Simulation summary

defect chalcopyrite CdGa2S4 in I-4
functional: vdW-DF2
unit cell dimension a: 5.741 Å
lattice parameter c: 10.598 Å
observed: a = 5.577, c = 10.08 Å (defect chalcopyrite, 298 K)